MACE-MPA-0 (machine-learned potential) gives AlNb3 (Immm) (remark: without LO-TO splitting) a top optical phonon of 275 cm-1. PBEsol+DMFT predicts that Hf6Zn5CoN2 (R-3m) (large pair separation) has a largest lasting moment of a d shell in the paramagnet of 0.127 μB and a largest instantaneous moment of a d shell of 1.447 μB.